| Crystal | Symmetry | Theory | Result |
|---|---|---|---|
| Al11InP2Sb10 | Amm2 | DFT-r2SCAN | volume of the conventional unit cell (Z = 2) 1358 Å³ |
| RbLiHgCl$_{4}$ | I$\bar{4}$, no. 82 | HSEsol | volume of the conventional unit cell (14 atoms) 415.1 Å³ |
| KCrBr3 | P21/c | DFT-r2SCAN | volume of the conventional unit cell 584.0 Å³; number of formula units Z 4 |
| LaCoGaGe2 | I4mm | DFT-r2SCAN | volume of the conventional unit cell (10 atoms) 185.2 Å³ |
| Y$_{2}$ScInN$_{4}$ | I4/mmm, no. 139 | PET-OMAD-S+D3(BJ) (machine-learned potential) | volume of the conventional unit cell 205.8 Å³; number of formula units Z 2 |
| Th$_{2}$BrCl$_{7}$ | P1, no. 1 | r2SCAN+rVV10 | volume of the conventional unit cell 270.1 Å³; number of atoms in the cell 10; volume per atom 27.01 Å³ |
| Pd$_{6}$SiSb | P4/mmm, no. 123 | DFT-PBEsol | volume of the conventional unit cell 119.1 Å³; number of atoms in the cell 8 |
| Sc$_{3}$NiAl$_{5}$ | P$\bar{6}$2m, no. 189 | DFT-r2SCAN | volume of the conventional unit cell (Z = 1) 158.0 Å³ |
| t-Se | - | PBE+D3(BJ) | volume of the conventional unit cell 72.62 Å³; number of atoms in the cell 3 |
| MgCdTe$_{2}$ | R$\bar{3}$m, no. 166 | r2SCAN+rVV10 | volume of the conventional unit cell (hexagonal axes, 12 atoms) 322.8 Å³ |
| Hf$_{2}$N$_{2}$Se | P6$_{3}$/mmc, no. 194 | DFT (LDA) | volume of the conventional unit cell (10 atoms) 142.9 Å³ |
| δ-Al3Ni2 | P-3m1 | DFT-HSE06 | volume of the conventional unit cell 67.55 Å³; number of formula units Z 1 |